Simulation summary

We ran r²SCAN on Au2Al (C2/m, monoclinic) and found that its unit cell volume is 205.3 Å³ and its number of formula units Z is 4.
When PtCu6Ag (P4/mmm) is calculated with r²SCAN, the volume of the unit cell (Z = 1) is 101.7 Å³ and the volume per atom is 12.71 Å³.
When Cu2In3Sn (Fmm2) is calculated with r²SCAN, the volume of the conventional unit cell is 473.0 Å³ and the number of atoms in the cell is 24.
We ran revPBE on Y3Sc2Al3O12 (yttrium scandium aluminum garnet) (Ia-3d, cubic) and found that its cell volume V is 1954 Å³ and its number of formula units Z is 8.
When UTiO5 (P2_1, monoclinic) is calculated with r2SCAN+rVV10, the volume of the conventional unit cell is 185.8 Å³ and the number of formula units Z is 2.
We ran MACE-MPA-0 (machine-learned potential) on V2Ir3Zn (P4/mmm, tetragonal) and found that its conventional cell volume (Z = 1) is 84.15 Å³.
We ran PBEsol on Rb2Na2MgZn3As4 (Fmm2, orthorhombic) and found that its conventional cell volume is 1178 Å³ and its number of atoms in the cell is 48.
We ran MACE-MPA-0+D3(BJ) (machine-learned potential) on HfSi2O6 (C2) and found that its unit cell volume is 277.2 Å³ and its number of atoms in the cell is 18.
When Ru3Rh3Co (R3m, rhombohedral) is calculated with PBEsol, the unit cell volume (hexagonal axes, Z = 3) is 275.1 Å³ and the volume per atom is 13.10 Å³.
When Sr2InTaO6 (Fm-3m, cubic) is calculated with AM05, the conventional cell volume (40 atoms) is 546.7 Å³ and the volume per atom is 13.67 Å³.
When K3CePu3Se8 (R-3m, rhombohedral) is calculated with r2SCAN+rVV10, the unit cell volume (hexagonal axes, Z = 3) is 1424 Å³ and the volume per atom is 31.64 Å³.
When CdCl2 (Pnnm) is calculated with LDA, the volume of the conventional unit cell (Z = 2) is 140.8 Å³ and the volume per atom is 23.47 Å³.